Calculated properties

## Ni₂AlGe₃ (space group C222₁)
phonons alone in r2SCAN, at 300 K results
mean free path of electrons at 300 K: 17.0 nm
phonon-limited resistivity at 300 K: 13.28 μΩ cm